First-principles data

With PBEsol + spin-orbit coupling, we obtain for hexagonal Ge1 Sb3 Zr5 [No. 193] a Tc with μ* = 0.10 of 0.48 K and a Tc with μ* = 0.16 of 0.00 K.
With r²SCAN, we obtain for cubic Au1 In2 Na3 [No. 227] a Tc with μ* = 0.10 of 1.1 K and a Tc with μ* = 0.16 of 0.31 K.
Calculations on As3Se2 [R-3m] with r²SCAN yield a Tc with μ* = 0.10 of 1.2 K and a Tc with μ* = 0.16 of 0.37 K.
With PBEsol + spin-orbit coupling, we obtain for cubic O2 Pa1 [No. 225] a Tc with μ* = 0.10 of 0.57 K and a Tc with μ* = 0.16 of 0.00 K.
With r²SCAN, we obtain for rhombohedral ordered Hf₀.₅Ti₀.₅N [No. 166] a Tc with μ* = 0.10 of 14 K and a Tc with μ* = 0.16 of 7.9 K.
With r²SCAN, we obtain for rhombohedral In1 S1 Sc2 [No. 160] a Tc with μ* = 0.10 of 0.00 K and a Tc with μ* = 0.16 of 0.00 K.
With r²SCAN, we obtain for monoclinic S4 Sc3 [No. 12] a Tc with μ* = 0.10 of 0.00 K and a Tc with μ* = 0.16 of 0.00 K.
Calculations on orthorhombic Ta1 W1 [No. 65] with r²SCAN yield a Tc with μ* = 0.10 of 1.2 K and a Tc with μ* = 0.16 of 0.24 K.
Calculations on cubic Ca3 Ga4 Ni4 [No. 217] with r²SCAN yield a Tc with μ* = 0.10 of 0.00 K and a Tc with μ* = 0.16 of 0.00 K.
With PBEsol + spin-orbit coupling, we obtain for tetragonal Al4 Au3 Ga1 Y2 [No. 115] a Tc with μ* = 0.10 of 0.62 K and a Tc with μ* = 0.16 of 0.12 K.
Calculations on ZrPtAl [P-62m] with PBEsol + spin-orbit coupling yield a Tc with μ* = 0.10 of 3.1 K and a Tc with μ* = 0.16 of 1.4 K.
With r²SCAN, we obtain for tetragonal Ni2 Sc2 Sn1 [No. 127] a Tc with μ* = 0.10 of 1.2 K and a Tc with μ* = 0.16 of 0.25 K.
With r²SCAN, we obtain for TiMo2AlC2 [P63/mmc] a Tc with μ* = 0.10 of 5.2 K and a Tc with μ* = 0.16 of 2.1 K.
With PBEsol + spin-orbit coupling, we obtain for tetragonal Hf1 Si1 V1 [No. 129] a Tc with μ* = 0.10 of 0.00 K and a Tc with μ* = 0.16 of 0.00 K.
Calculations on Hf6PtAl2 [P-62m] with PBEsol + spin-orbit coupling yield a Tc with μ* = 0.10 of 5.6 K and a Tc with μ* = 0.16 of 3.7 K.
With r²SCAN, we obtain for hexagonal In3 Ni1 Pt2 Sc3 [No. 189] a Tc with μ* = 0.10 of 2.3 K and a Tc with μ* = 0.16 of 0.80 K.